Simulation summary

ZnGa₂TeSe₃ (space group P1), at 300 K
functional: r2SCAN+rVV10
κ_ph: 7.5 W/m-K
κ_L (isotopically pure): 7.7 W/m-K
lattice thermal conductivity κ_L for 100 nm grains: 3.8 W/m-K
phonon thermal diffusivity: 4.8 mm²/s
heat capacity at constant volume (C_v): 1.55 MJ/(m³ K)
anharmonic phonon linewidth as a percentage of phonon frequency (weighted by heat capacity): 0.76